First-principles data

Within r2SCAN, orthorhombic barium yttrium copper telluride BaYCuTe3 in Cmcm, No. 63 is found to have an rms deviation of barium atoms from their equilibrium positions along one axis at 0 K of 4.3 pm and an rms deviation of barium atoms from their equilibrium positions along one axis at 300 K of 12.2 pm.